Computed values

Within PBEsol, kagome Fe<sub>3</sub>Sn<sub>2</sub> (No. 166) is found to have a magnetic moment of 5.97 μB/formula unit.

Ag<sub>15</sub>Ge<sub>2</sub>N<sub>32</sub>P<sub>15</sub> (No. 3) was studied in r2SCANh, where its magnetic moment equals 0.00 μB/formula unit.

Mn<sub>3</sub>Ru<sub>3</sub>In<sub>2</sub>C<sub>2</sub> (manganese ruthenium indium carbide) (No. 99) was studied in PBEsol (remark: another spin order may be lower), where its magnetic moment equals 6.95 μB/formula unit.

ZrCr<sub>5</sub>MoP<sub>4</sub> (zirconium chromium molybdenum phosphide) (No. 38) was studied in PBEsol (remark: another spin order may be lower), where its magnetic moment equals 1.66 μB/formula unit.